GGA-PBE predicts that YAuAl (F-43m, no. 216) has a cell volume V (Z = 4) of 288.1 Å³ and a volume per atom of 24.01 Å³. r2SCAN meta-GGA predicts that V6PtMg (Pm-3, no. 200) has a unit-cell volume of 111.9 Å³, a number of formula units Z of 1 and a volume per atom of 13.99 Å³. PBE+D3(BJ)-ATM predicts that SnZrO3 (R3m, no. 160) has a conventional cell volume (hexagonal axes, 15 atoms) of 220.9 Å³. HSE06 hybrid DFT predicts that MgSc3Ag2 (P4/mmm, no. 123) has a unit cell volume of 128.0 Å³ and a number of formula units Z of 1. r2SCANh+SOC gives Na3Sr3Zn3Bi2As (Imm2, no. 44) a unit cell volume of 673.6 Å³, a number of atoms in the cell of 24 and a volume per atom of 28.07 Å³. r2SCAN meta-GGA predicts that BaScSnS (Cmcm, no. 63) has a unit cell volume (Z = 4) of 445.6 Å³ and a volume per atom of 27.85 Å³. r2SCAN meta-GGA gives Y4AuAsSe2 (P2/m, no. 10) a volume of the unit cell of 197.9 Å³ and a number of formula units Z of 1. PBEsol, at 300 K with vibrations, on the crystal relaxed again in that predicts that wolframite indium tantalate has a cell volume V of 145.9 Å³ and a number of atoms in the cell of 12.